Crystal, Symmetry, Case, Functional, Computed lowest direct bandgap [eV]
LiIn3Sb2Te2, No. 115, -, r2SCAN0, 1.753
Cs3Au2Br, No. 123, -, HSE12, 2.679
Pb3Sn2Se5, No. 166, "(11-20) face, 8.5 Å thick", SCAN, 1.147
Na2ClBr, No. 166, -, DSH, 7.310